Computed values

Calculations on ZrNF [P21/c] (at 300 K) with r2SCAN yield a median group speed of heat-carrying modes in the direction of best heat conduction of 3.1 km s⁻¹ and a τ_median of heat carriers along the axis of largest κ of 2.6 ps. With HSE06, we obtain for HfTa₂ [P6/mmm] a minimum optical phonon frequency ω_min at the Γ point (imaginary modes negative) of -46.47 cm-1. Calculations on Ba₄PtZn₃ [Pmm2] with r2SCAN yield a shear modulus of elasticity of 6.8 GPa, a tensile modulus of 18.4 GPa, a transverse contraction ratio of 0.36, a D_calc of 5.74 g/cm3, a K of 20.6 GPa and an A^U of 1.9. With r2SCAN+U, we obtain for a Fe₂GeO₄(211) slab [Fd3̄m] (on: cation) a cation-site CO adsorption energy of -1.03 eV. Calculations on NiPt2 [C2/m] with r2SCAN yield a net magnetization of 0.00 μB/atom. Calculations on ZnP₂ [Pna2₁] with r2SCAN yield a conduction-band effective mass of 0.49 mₑ. Calculations on LiNpI₆ [P3̄1m] with r2SCAN+rVV10 yield a maximum sphere-projected spin moment of 2.83 μB. With r2SCAN+rVV10, we obtain for YIF8 [P-1] a formation energy from the elements of -2.82 eV per atom. Calculations on a Ca₂Au₂Pb(100) slab [P4/mbm] (outermost layer a half layer of Pb, subsurface Au) with r2SCAN yield a direction-averaged surface stress (tensile positive) of 1.3 N/m. With r2SCAN, we obtain for a MgRuO₄(110) slab [P2/c] (outermost layer 2 O (out of 3 O), subsurface O (out of 3 O) and O) a m_loc of the uppermost Ru sites of 0.32 μB. Calculations on Ta₅Mo₂ [P1̄] with r2SCAN yield a formation energy from the elements of -0.07 eV per atom. Calculations on Sc₃GaN [Pm3̄m] with r2SCAN yield a compression modulus of 119 GPa.